DFT results

NbO5V [No. 40], (001) plane strained biaxially by +3.6%, remaining dimensions unchanged by r²SCAN => strain energy 24.19 meV/atom, mean in-plane normal stress in the tension-positive convention 5.132 GPa
AgCl6Ta [No. 148], biaxial ε∥ = +1.5%, (0001) plane by BEEF-vdW => strain energy 0.550 meV/atom, mean in-plane normal stress in the tension-positive convention 0.391 GPa